MgGeAs2 (I-42d) / PBEsol, with HSE06's band energies / τ_m (holes) 110 fs / μ_h along c (tetragonal, trigonal or hexagonal) 890 cm²/Vs / mobility of holes along the most favourable axis, computed using full matrix elements 890 cm²/Vs / absolute value of the Seebeck coefficient S at p = 10¹⁸ cm⁻³ (p-type, same model) 310 μV K⁻¹ / m*_DOS,h (HSE06 bands) 0.34 m_e / μ_n in the basal plane of a hexagonal, trigonal or tetragonal structure 3600 cm²/Vs